Calculations on BaCu2TiSe4 (No. 57) with HSEsol yield a total spin moment per formula unit of 0.00 μB.

With r²SCAN, we obtain for HfTiCN (No. 160) a total spin moment per formula unit of 0.00 μB.